{"formula": "a-Ga2O3–In2O3–GeO2–SnO2 (32 mol% Ga2O3, 24.2 mol% In2O3, 23.4 mol% GeO2, 20.3 mol% SnO2)", "xc": "r²SCAN+rVV10", "remark": "a learned potential made the glass", "vibrational entropy at 300 K [k_B per atom]": 2.41, "zero-point energy [meV/atom]": 69.0}